Calculated properties

1. hexagonal NiWP2 (P63/mmc, #194): r2SCAN+rVV10 unit-cell volume 106.6 Å³, number of atoms in the cell 8
2. orthorhombic MoCoRh5Ga (Pmmm, #47): LDA unit-cell volume (Z = 1) 104.1 Å³
3. CoPt (Pmma): PBEsol (remark: not the ground state) unit-cell volume 51.77 Å³, number of atoms in the cell 4
4. monoclinic Te2O5 (tellurium pentoxide) (P21, #4): r2SCAN unit-cell volume 199.5 Å³, number of atoms in the cell 14
5. orthorhombic Be5STe4 (Imm2, #44): PBEsol unit-cell volume 405.5 Å³, number of formula units Z 2
6. L21 ScPt2Sn: r2SCAN unit-cell volume (16 atoms) 283.5 Å³
7. ZrNb4 (C2/m): PET-OMAD-S (machine-learned potential) unit-cell volume (10 atoms) 182.6 Å³
8. orthorhombic LaZnAs (Cmcm, #63): PBEsol unit-cell volume (Z = 4) 260.5 Å³
9. MoSCl (F-43m): r2SCAN unit-cell volume 929.8 Å³, number of formula units Z 16
10. tetragonal BaSrCa2Ni4Si4 (I4mm, #107): PBEsol unit-cell volume 505.4 Å³, number of formula units Z 2
11. orthorhombic La3BiO7 (Cmcm, #63): HSE06 unit-cell volume 696.5 Å³, number of atoms in the cell 44
12. 2H-MoSSe: r2SCAN+rVV10 unit-cell volume 114.5 Å³, number of formula units Z 2